At the HSE06 level, As3Cl11 (space group Cm) shows a calculated lowest direct bandgap of 3.86 eV and a calculated SOC-corrected band gap of 3.83 eV.